[r²SCAN with HSE06 band edges] columbite-type ZnV₂O₆, Li substitutional on Zn, at the chemical potential limit most favorable to the defect: formation energy (charge -1, Fermi level at VBM) = 2.46 eV
[r²SCAN with HSE06 band edges] benitoite-type KMgP₃O₉, vacant K site, at the chemical potential limit most favorable to the defect (remark: further charges may be stable): formation energy (charge 0, Fermi level at VBM) = 1.36 eV, formation energy (charge -1, Fermi level at VBM) = 3.00 eV
[r²SCAN+rVV10 with HSE06 band edges] BiSe₂ in C2/m, N substitutional on Se, Wyckoff 4i, x = 0.42, y = 0, z = 0.04, growth conditions giving the defect its lowest formation energy: formation energy (charge +3, Fermi level at VBM) = 3.17 eV, formation energy (charge +2, Fermi level at VBM) = 3.31 eV, formation energy (charge +1, Fermi level at VBM) = 3.50 eV, formation energy (charge 0, Fermi level at VBM) = 3.75 eV, formation energy (charge -1, Fermi level at VBM) = 4.04 eV
[r²SCAN with HSE06 band edges] CuSCN in P63mc, interstitial S, in equilibrium with the phases into which the crystal would decompose: formation energy (charge +1, Fermi level at VBM) = 1.97 eV, formation energy (charge 0, Fermi level at VBM) = 1.42 eV, formation energy (charge -1, Fermi level at VBM) = 3.02 eV, formation energy (charge -2, Fermi level at VBM) = 5.46 eV
[r²SCAN+rVV10 with HSE06 band edges] HgCd₂Te₃ in Cmc2₁, H interstitial, at the chemical potential limit most favorable to the defect (remark: further charges may be stable): formation energy (charge +1, Fermi level at VBM) = 1.02 eV, formation energy (charge -1, Fermi level at VBM) = 3.00 eV
[r²SCAN with HSE06 band edges] La₄Si₂O₇S₃ in I4₁/amd, H interstitial, at the chemical potential limit most favorable to the defect: formation energy (charge +1, Fermi level at VBM) = -0.77 eV, formation energy (charge -1, Fermi level at VBM) = 4.25 eV
[r²SCAN+rVV10 with HSE06 band edges] Ra2SrSe3 in P-3m1, Se vacancy, site 2d at 1/3 2/3 0.85, in the growth that favours it most (remark: further charges may be stable): formation energy (charge +2, Fermi level at VBM) = -3.67 eV, formation energy (charge +1, Fermi level at VBM) = -2.12 eV, formation energy (charge 0, Fermi level at VBM) = 0.56 eV
[r²SCAN with HSE06 band edges] chalcopyrite BeSiP₂, Si-on-P antisite defect, at the chemical potential limit most favorable to the defect: formation energy (charge +1, Fermi level at VBM) = 1.67 eV, formation energy (charge 0, Fermi level at VBM) = 1.49 eV, formation energy (charge -1, Fermi level at VBM) = 2.35 eV
[r²SCAN+rVV10 with HSE06 band edges] 2H-WSe₂, Co interstitial, at the chemical potential limit most favorable to the defect: formation energy (charge +2, Fermi level at VBM) = 1.53 eV, formation energy (charge +1, Fermi level at VBM) = 1.38 eV, formation energy (charge 0, Fermi level at VBM) = 2.15 eV, formation energy (charge -1, Fermi level at VBM) = 3.09 eV
[r²SCAN with HSE06 band edges] CaSn(BO3)2 in R-3, Al on Sn's site, in the growth that favours it most (remark: further charges may be stable): formation energy (charge 0, Fermi level at VBM) = 1.43 eV, formation energy (charge -1, Fermi level at VBM) = 3.22 eV
[r²SCAN+rVV10 with HSE06 band edges] ordered GeSe₀.₅S₀.₅ in Pmc2₁, H interstitial, at the chemical potential limit most favorable to the defect (remark: further charges may be stable): formation energy (charge +1, Fermi level at VBM) = 0.85 eV, formation energy (charge -1, Fermi level at VBM) = 2.38 eV
[r²SCAN with HSE06 band edges] alpha-Tb₂S₃, Ca substitutional on Tb, 4c position, (x, y, z) = (0.19, 0.25, 0.5), growth chemical potentials minimizing the defect's E_form (remark: further charges may be stable): formation energy (charge +1, Fermi level at VBM) = 0.79 eV, formation energy (charge -1, Fermi level at VBM) = 1.27 eV
[r²SCAN with HSE06 band edges] strontianite (SrCO₃) in Pnma, Cu interstitial, at the chemical potential limit most favorable to the defect (remark: further charges may be stable): formation energy (charge 0, Fermi level at VBM) = 4.65 eV, formation energy (charge -1, Fermi level at VBM) = 9.43 eV
[r²SCAN with HSE06 band edges] w-BN in P6₃mc, O substitutional on N, at the chemical potential limit most favorable to the defect: formation energy (charge +1, Fermi level at VBM) = -1.36 eV, formation energy (charge 0, Fermi level at VBM) = 4.15 eV, formation energy (charge -1, Fermi level at VBM) = 9.22 eV
[r²SCAN with HSE06 band edges] zinc-blende SiC, As substitutional on C, at the chemical potential limit most favorable to the defect (remark: further charges may be stable): formation energy (charge +1, Fermi level at VBM) = 1.20 eV, formation energy (charge 0, Fermi level at VBM) = 3.39 eV
[r²SCAN+rVV10 with HSE06 band edges] AgMg₂AlTe₄ in I-42m, vacant Al site, at the chemical potential limit most favorable to the defect: formation energy (charge +3, Fermi level at VBM) = 1.84 eV, formation energy (charge +2, Fermi level at VBM) = 1.84 eV, formation energy (charge 0, Fermi level at VBM) = 2.32 eV, formation energy (charge -1, Fermi level at VBM) = 3.38 eV, formation energy (charge -2, Fermi level at VBM) = 4.62 eV, formation energy (charge -3, Fermi level at VBM) = 6.56 eV